Q: What does r²SCAN+D4 give for Ga$_2$ZnSiAsP$_3$ (Cm)?
A: The mixing energy relative to ZnGa$_2$SiAs$_4$ and ZnGa$_2$SiP$_4$ in the I-42m structure is 4.001 meV/atom.